First-principles data

1. Y2NpN4 (Pbam), recoil-free γ-ray resonance absorption by neptunium-237: r²SCAN Np Mössbauer shift δ (w.r.t. NpAl2) -50 mm/s
2. CsKAl2Cl8 (R-3): r2SCAN+rVV10 formation energy from the elements -2.11 eV atom⁻¹
3. Li2AuCd2 (C2/m): r²SCAN Au 5d contribution to N(E_F) in states per eV per Au atom 0.043, Cd 4d contribution to N(E_F) in states per eV per Cd atom 0.006
4. MgZr(PO4)2·4H2O (P-1): r²SCAN single-crystal elastic constant C24 -7.5 GPa, single-crystal elastic constant C25 12.1 GPa, single-crystal elastic constant C26 1.9 GPa, single-crystal elastic constant C34 -3.4 GPa, single-crystal elastic constant C35 19.7 GPa, single-crystal elastic constant C36 1.6 GPa
5. Li3V(PO4)2 (C2/m): r2SCAN+U total magnetic moment per atom 0.00 μB/atom
6. lanthanum molybdenum sulfide (R-3): r²SCAN S 3p-band center vs. E_F (occupied states) -3.88 eV
7. NbVCu (P21/m): r²SCAN worst-axis ρ_0λ 20.4 ×10⁻¹⁶ Ω m²
8. Ge5Si11 (Cm), Si vacancy, site 2a at 1.0 0 0.5: HSE trap level E_t − E_v (−1/0) 0.59 eV, trap depth E_c − E_t (−1/0) 0.46 eV, trap level E_t − E_v (−2/−1) 0.89 eV, trap depth E_c − E_t (−2/−1) 0.16 eV
9. amorphous 58.3In2O3-26.9Ga2O3-14.8SnO2 (mol%): r2SCAN with HSE06's shift (remark: a learned potential made the glass) n at 633 nm 2.072
10. TaNb2Ge6 (C222): GGA-PBEsol mean atomic volume 15.9 Å³ per atom
11. TaWIr2 (P4/mmm): r²SCAN Ta 5d contribution to N(E_F) in states per eV per Ta atom 0.55, W 5d contribution to N(E_F) in states per eV per W atom 0.94, Ir 5d contribution to N(E_F) in states per eV per Ir atom 0.38
12. alpha-sodium monouranate: HSE calculated direct band gap 3.87 eV
13. (Se4S2)(Se6)2 (P-1): r²SCAN formation energy from the elements 0.03 eV atom⁻¹
14. Co4AgSb12 (Im-3): r²SCAN density 7.96 g/cm³, energy relative to competing phases 71 meV atom⁻¹, cohesive energy per atom 3.12 eV atom⁻¹, density of states at the Fermi level 0.30 per eV per atom
15. amorphous Hf58La42 oxide: r2SCAN+rVV10 (remark: a learned potential made the glass) density 8.027 g/cm³, elastic modulus 109 GPa, average cation coordination number 6.63, bond length (mean) 2.285 Å, formation energy relative to the pure elements -3.76 eV atom⁻¹
16. Pa3Be2Si4 (C2/m): r²SCAN volume-normalized absorption cross section of a small nanosphere in water (400–700 nm) 12 μm²/μm³, volume-normalized absorption cross section of a small nanosphere in water (700–1350 nm) 6.7 μm²/μm³
17. Sr3Ga2O6 (R-3c): HSE total magnetic moment per atom 0.00 μB/atom
18. Ti2WMoC3 (Cm): r²SCAN formation energy from the elements -0.60 eV atom⁻¹
19. Zr4O5N2 (P1): r²SCAN minimum Zr–N interatomic distance 2.06 Å, minimum Zr–O interatomic distance 2.08 Å
20. Ba2Sr4Ni2SO7 (P-1): HSE maximum spin magnetic moment on a single atom 1.586 μB, ΔH_mix relative to BaSr2NiO4 (C2/c) and BaSr2NiS4 (C2/c) 18.69 meV atom⁻¹
21. Tl2InGaBr6 (R-3): r2SCAN+rVV10 hole effective mass m_h* in the (001) plane 0.96 mₑ, effective mass of holes in the c direction 1.3 mₑ
22. C11H10O3 (P21), O vacancy, site 2a at 0.21 1.0 0.91, in equilibrium with the phases into which the crystal would decompose: r2SCAN+rVV10 with HSE06 band edges (remark: Its formation energy is below zero at every Fermi level, so either the crystal takes up this defect in bulk, or a competing phase that would limit it isn't listed) midgap formation energy -0.36 eV
23. BaMg2F6 (P4/mmm): r²SCAN n-type DOS effective mass 0.59 mₑ, 300 K effective density of conduction-band states N_C 1.1e+19 cm⁻³, energy offset of the second conduction band from the first 0.34 eV, hole effective mass m_p* 11 mₑ, density-of-states mass m_d* for holes 16 mₑ, effective DOS N_v (T = 300 K) 1.7e+21 cm⁻³
24. MgO (Fm-3m), Pt substituting for Mg, 1 in 27: vdW-DF net spin magnetisation per cell 2 μB, maximum spin magnetic moment on a single atom 1.256 μB
25. Tl3AsCl6 (P21/c): r2SCAN+rVV10 average Bader charge of Tl 0.76 e, average Bader charge of As 1.36 e, average Bader charge of Cl -0.61 e
26. Mg3Hf3Ni5Pd (Cmm2): GGA-PBEsol bulk modulus K 105 GPa
27. Mg3IrCu2 (P-3m1), neutral Mg vacancy defect (VMg) (next to 7 Cu, 1 Ir and 6 Mg), 48-site supercell, all Δμ = 0 relative to the elemental phases: r2SCAN+rVV10+SOC (remark: doubtful: it includes the strain energy of another functional's geometry) E_f 1.25 eV
28. Rb3MnCl7 (P4/mbm): r2SCAN+U+rVV10 shifted to the HSE06 gap calculated excess of the optical onset over the energy gap 0.05 eV, energy at which direct absorption first reaches 10 per micrometre 2.65 eV, direct absorption coefficient at 589 nm 3.7 per μm, η_max of an ideal 0.5 μm thick solar cell (direct transitions only) 23.4 %
29. ZrRhIn (P-62m): linear response in r2SCAN λ 1.00
30. Sr2IrNiO6 (I4/m), (100) face, 8.2-Å-thick slab: DFT-LDA calculated E_g 0.00 eV
31. lithium rubidium molybdate (P63): PET-OMat-S (machine-learned potential) (remark: doubtful: the cell is unstable against strain in DFT) bulk modulus K 22 GPa
32. strontium hafnium oxide (R-3), at 300 kelvin: r²SCAN 50% thermal conductivity accumulation frequency at 100 nm grain size 67 cm⁻¹, 90% thermal conductivity accumulation frequency at 100 nm grain size 164 cm⁻¹